Q: What does r²SCAN give for MoSi2-type Zr2Pd?
A: The density of electronic states at εF is 0.61 per eV per atom.

Task: estimate the r²SCAN result for ZnIn2Te4 (I-4, tetragonal).
Answer: compression modulus 28 GPa

Q: What does r2SCAN+rVV10 give for amorphous Al–Ba–O–N (29.3 at.% Al, 18 at.% Ba, 34.3 at.% O and 18.5 at.% N) (remark: a learned potential made the glass)?
A: The mass density (ρ) is 4.310 g/cm3, the modulus of elasticity in tension is 88.838 GPa, the cation coordination number (mean) is 5.098, the bond length (mean) is 2.340 angstrom and the E_form is -2.468 eV per atom.

Q: What does HSE give for KTlFeCl5 (C2/c)?
A: The maximum magnitude of the atomic-sphere moment μ(Fe) is 3.92 Bohr magnetons and the maximum magnitude of the atomic-sphere moment μ(Cl) is 0.15 Bohr magnetons.

Q: What does GGA-PBEsol give for In2CS (P-4m2, tetragonal)?
A: The lowest ω_opt(Γ) (< 0 if imaginary) is 97.47 cm^-1, the average lattice thermal conductivity at 300 K is 29.86 W m⁻¹ K⁻¹, the phonon thermal conductivity perpendicular to the c-axis at 300 K is 32.87 W m⁻¹ K⁻¹, the lattice thermal conductivity κL along c at 300 K is 23.85 W m⁻¹ K⁻¹ and the direction-averaged lattice contribution to the thermal conductivity at 300 K with every element isotopically pure is 30.08 W m⁻¹ K⁻¹.

Task: estimate the r²SCAN result for Mg5Ga3 (I4/mcm, tetragonal).
Answer: Ga 4s partial density of states at the Fermi level per eV per Ga atom 0.065 and Ga 4p partial density of states at the Fermi level per eV per Ga atom 0.58

Q: What does r²SCAN give for Sr5Sn3 (I4/mcm, tetragonal)?
A: The calculated density is 4.33 g/cm3, the energy above the convex hull of competing phases is 4 meV atom⁻¹, the cohesive energy is 3.09 eV per atom and the DOS at EF is 0.16 per eV per atom.

Task: estimate the r²SCAN result for CsRbOsO4 (I-4, tetragonal) (I-4 order with 78% unlike pairs).
Answer: atomic volume 27 A^3/atom

Task: estimate the r²SCAN result for Ni5AuSe8 (F-43m, cubic).
Answer: computed energy gap including spin-orbit interaction 0.00 eV

Task: estimate the r²SCAN result for FeSbSe (P2_1/c, monoclinic).
Answer: avg. Bader vol. (Fe) 11.5 Å^3, avg. Bader vol. (Sb) 22.0 Å^3 and avg. Bader vol. (Se) 20.5 Å^3

Q: What does r2SCAN+rVV10 give for Fe2PdS4 (C2/m)?
A: The heat of formation is -0.4 eV per atom.

Task: estimate the r²SCAN result for Nb2Co3Zn (P63/mmc).
Answer: principal EFG component Vzz at the Nb site -3.13 ×10²¹ V/m², (Vxx − Vyy)/Vzz at the Nb site 0.00, Nb NQCC (absolute value) 24.3 MHz, highest nuclear quadrupole resonance frequency of niobium 4.04 MHz, principal EFG component Vzz at the Co site -1.44 ×10²¹ V/m² and (Vxx − Vyy)/Vzz at the Co site 0.54

Task: estimate the PBE0 result for the (La(Zr)–N(O)) defect complex in zircon (ZrSiO4) (remark: La_Zr–N_O(+3) may not be converged; the host may rearrange around La_Zr–N_O(+3); the host may rearrange around N_O(+4)).
Answer: binding energy (positive if bound) for La(Zr)⁻¹ + N(O)⁺⁴ ⇌ (La(Zr)-N(O))⁺³ 1.25 eV

Q: What does r²SCAN give for ScIrGa (Pnma, orthorhombic)?
A: The atomic volume is 17 A^3/atom.

Q: What does r²SCAN give for Fe10GaAl5 (I422)?
A: The Fe 3d partial density of states at the Fermi level per eV per Fe atom is 0.53, the Ga 4s partial density of states at the Fermi level per eV per Ga atom is 0.023, the Ga 4p partial density of states at the Fermi level per eV per Ga atom is 0.17 and the Al 3p partial density of states at the Fermi level per eV per Al atom is 0.21.

Task: estimate the r²SCAN result for Y2IrPd (P4/mmm).
Answer: real part ε1 of the complex permittivity for 633 nm light -5.8 and imaginary part of the relative permittivity at 633 nm 9.6